Cr2AlC (0001)/Bi12SiO20 (100) by r2SCAN+rVV10 with HSE06 band edges (remark: this method failed a lab check: a barrier's change between two metals on one substrate) => E_F − E_v at the interface 2.34 eV
Bi2Sb2S3 (10-17) surface (space group No. 166) by r2SCAN+rVV10 => work function 4.31 eV
PbTiAs2O8 (space group No. 12) by WC (remark: doubtful) => hole conductivity effective mass (directional harmonic mean) 2.295 m0
bixbyite indium(III) oxide, Ca dopant on an In site by HSE06 (remark: the host may rearrange around Ca_In(+1)) => defect magnetic moment μ in the q = +1 state 2 μ_B
sulvanite-type copper vanadium telluride, native Te interstitial by r2SCAN+rVV10 with HSE06 band edges (remark: further charges may be stable) => zero-phonon line energy E_ZPL for capture of a hole by the defect with charge -1 0.55 eV, relaxation energy E_rel (hole capture, initial charge -1) 0.09 eV, average vibrational quantum for hole capture by a center of charge -1 18 meV, HR factor S, lower limit (h⁺ capture, charge state -1) 5.0, classical barrier for nonradiative hole capture in charge state -1 0.58 eV, luminescence band maximum for radiative capture of a hole by the defect with charge -1 0.46 eV
Zr3Rh2Ga4 (space group No. 174) by r2SCAN => elastic stiffness C11 217 GPa, elastic stiffness C12 89.8 GPa, elastic stiffness C13 134 GPa, elastic stiffness C33 165 GPa, elastic stiffness C44 83.9 GPa
Hf6Al2O (space group No. 164) by LDA (remark: doubtful: it includes the strain energy of another functional's geometry) => heat of formation -0.84 eV atom⁻¹
BaPtS2 (space group No. 63) by r2SCAN + SOC (remark: The undoped crystal's own electrons and holes change the coefficient by 10 μV/K or more up to 10¹⁹ per cm³ at 300 K, up to 10²⁰ at 600 K and up to 10²⁰ at 900 K, and the second set's often at heavier doping and lower temperature too. Those values, of which some even have their sign reversed, hang on the gap, and on giving electrons and holes the same relaxation time. r2SCAN usually makes a gap too narrow. HSE06 gives these bands a gap of 0.92 eV) => c-axis electrical conductivity per relaxation time σ/τ of the undoped material at 300 K 0.15 ×10¹⁸ per Ω m s, c-axis electrical conductivity per relaxation time σ/τ of the undoped material at 600 K 3.4 ×10¹⁸ per Ω m s, c-axis electrical conductivity per relaxation time σ/τ of the undoped material at 900 K 13 ×10¹⁸ per Ω m s
Na2PtSe2 (space group No. 36), vacant Se site, 4a (0, 0.05, 0.26), allowed μ_i giving the lowest defect ΔH_f by r2SCAN with HSE06 band edges (remark: further charges may be stable) => formation energy (charge +2, Fermi level at VBM) 2.24 eV, formation energy (charge 0, Fermi level at VBM) 1.82 eV, formation energy (charge -1, Fermi level at VBM) 3.44 eV, formation energy (charge -2, Fermi level at VBM) 5.08 eV
lead bromide iodide (space group No. 62), Tm dopant on a Pb site by DD-RSH-CAM (remark: 4f levels left out) => (1+/1-) CTL above the VBM 3.11 eV, (1+/1-) CTL below the CBM 0.52 eV
La2Au3GaAl4 (space group No. 115) by r2SCAN => position of the reflectivity dip 600 nm, reflectance R(λ_dip) 49 %
Ca4Se3S (space group P2/c) by r2SCAN+rVV10 => shear elastic modulus 38.8 GPa, modulus of elasticity in tension 94.6 GPa, ν 0.22, theoretical density 3.56 g/cc, bulk modulus (K) 56.0 GPa, universal elastic anisotropy index 0.36
fresnoite-type Cs2V3O8 by r2SCAN+U => magnetic moment 0.08 μ_B/atom
KLa2NbO6 (space group No. 12), T/K = 600 by r2SCAN => a-axis lattice thermal conductivity of a single 100 nm grain 2.0 W m⁻¹ K⁻¹, phonon thermal conductivity in the b direction inside one 100 nm grain 2.2 W m⁻¹ K⁻¹, κ_L along c in a single 100 nm grain 1.6 W m⁻¹ K⁻¹
HfSeH2 (space group No. 160), -0.75% (0001) biaxial strain by BLYP => lowest optical-branch frequency at the BZ center (negative for an imaginary mode) 156.6 cm⁻¹
C4H18CaCl2O8 (space group No. 15) by r2SCAN+rVV10 => heat of formation -0.97 eV atom⁻¹
BaSi2P2 (space group No. 105) by r2SCAN (remark: signs depend on the cell's orientation) => ionic contribution to the electro-optic coefficient r33 -0.19 pm/V, ionic contribution to the electro-optic coefficient r51 -0.03 pm/V, ionic contribution to the electro-optic coefficient r13 0.09 pm/V
CoNi4Al5 (space group P3m1), -1.2% biaxial strain in the (0001) plane by LDA => magnetic moment 0.09 μ_B/atom
RhPt3Ge4 (space group No. 6) by r2SCAN => elastic stiffness C46 -2.3 GPa
B-type aluminum metaphosphate by r2SCAN => Pugh ratio (K/G) 1.30, v_l 7.28 km/s, transverse speed of sound 4.49 km/s, mean acoustic wave velocity 4.95 km/s, T_D 610 K, amorphous limit of the lattice thermal conductivity 1.5 W m⁻¹ K⁻¹
Y3CuSnS7 (space group No. 173) by r2SCAN + SOC => n_i at 900 K 3.7e+15 cm^-3
OsCd2H6 (space group No. 225) by r2SCAN shifted to the HSE06 gap => long-wavelength refractive index 2.45, optical permittivity ε_opt 6.01, refractive index at 589 nm 2.55, V-number 20, direct absorption edge (α = 1 μm⁻¹) 4.08 eV, calculated blueshift of the absorption onset from the bandgap 0.41 eV
Co2MnSi (110)/CoSi2 (110), fit 2 by r2SCAN+rVV10 => ideal work of separation 4.58 J m⁻², closest atomic contact across the interface 2.35 Å, work function of Co2MnSi minus that of CoSi2 -0.257 eV
Hf3Fe4In (space group R-3m) by r2SCAN => atomic volume 15.0 Å³/atom
CaSn4Se6 (space group No. 1) by r2SCAN+rVV10 => average net Bader charge per Ca atom 1.51 e, average net Bader charge per Sn atom 0.98 e, average net Bader charge per Se atom -0.91 e
NaBeB3O6 (space group No. 33), n-type carriers by r2SCAN + SOC => maximum power factor divided by relaxation time at 300 K 3.3 ×10¹⁰ W/(m K² s), maximum power factor divided by relaxation time at 600 K 9.2 ×10¹⁰ W/(m K² s), maximum power factor divided by relaxation time at 900 K 16 ×10¹⁰ W/(m K² s)
V3GaC (space group No. 63) by r2SCAN => relative increase in electrical resistivity with temperature at 300 K 0.39 % per K, electrical resistivity at 77 K 8.3 uOhm cm, 300 K resistivity of a 8 nm line along the most conductive of the three axes 70 uOhm cm, current-weighted electron mean free path at 300 K 2.7 nm, τ_Drude (300 K) 9.2 fs, κ_e (Wiedemann–Franz, 300 K) 10 W m⁻¹ K⁻¹
KNbO3 (100)/SrBi2Ta2O9 (100) by r2SCAN+rVV10 => closest atomic contact across the interface 2.14 Å
boron antimonide (space group No. 166) by LDA (VWN) => density of states N(E) averaged over approximately E_F ± 0.2 eV 0.066 states/eV per atom
RaEu2NiO5 (space group No. 71) by r2SCAN+U => average net Bader charge per Ra atom 1.58 e, average net Bader charge per Eu atom 2.01 e, average net Bader charge per Ni atom 1.25 e, average net Bader charge per O atom -1.37 e
Al (111)/polar orthorhombic hafnia-type ZrO2 (100) by r2SCAN+rVV10 => vertical distance across the interface 1.76 Å
Cu2GaBS4 (space group I-4) by r2SCAN => total (electronic + ionic) dielectric constant 9.5